According to r²SCAN, TlHF<sub>3</sub> (C2/c) has a n(Tl 6s) per atom summed over filled states of 1.2, a thallium 6s band centre (filled states only, valence band top at zero) of -3.22 eV, a n(Tl 6p) per atom summed over filled states of 0.5, a thallium 6p band centre (filled states only, valence band top at zero) of -3.65 eV, a n(H 1s) per atom summed over filled states of 0.3 and a hydrogen 1s band centre (filled states only, valence band top at zero) of -7.23 eV.

At the r2SCAN+rVV10 level, CsBaPS<sub>4</sub> (Pnma) shows a n(Cs 5p) per atom summed over filled states of 6.0, a cesium 5p band centre (filled states only, valence band top at zero) of -7.62 eV, a n(Ba 5p) per atom summed over filled states of 6.0, a barium 5p band centre (filled states only, valence band top at zero) of -11.98 eV, a n(P 3p) per atom summed over filled states of 2.8 and a n(S 3p) per atom summed over filled states of 4.9.

According to r²SCAN, MgRuGa (I4mm) has a n(Ru 4d) per atom summed over filled states of 7.8, a DOS-weighted average of E − E<sub>F</sub> over occupied Ru 4d states of -1.82 eV, a n(Ga 4s) per atom summed over filled states of 1.2, a DOS-weighted average of E − E<sub>F</sub> over occupied Ga 4s states of -6.91 eV, a n(Ga 4p) per atom summed over filled states of 2.4 and a DOS-weighted average of E − E<sub>F</sub> over occupied Ga 4p states of -3.27 eV.

At the r²SCAN level, CaCuAgSn<sub>2</sub> (I-4m2) shows a n(Sn 5p) per atom summed over filled states of 3.4 and a DOS-weighted average of E − E<sub>F</sub> over occupied Sn 5p states of -2.62 eV.